DFT results

ZnCoGeO4 [P4_122], at 600 kelvin
functional: r²SCAN+U
cubic anharmonicity of the forces at classical thermal amplitudes as a percentage of the harmonic term: 20
Γ_4ph as a percentage of Γ_total for heat-carrying phonons: 7
off-diagonal contribution to lattice thermal conductivity in percent: 10

kesterite Ag2ZnGeSe4, at 300 kelvin
functional: DFT-r2SCAN
cubic anharmonicity of the forces at classical thermal amplitudes as a percentage of the harmonic term: 23
Γ_4ph as a percentage of Γ_total for heat-carrying phonons: 33
off-diagonal contribution to lattice thermal conductivity in percent: 23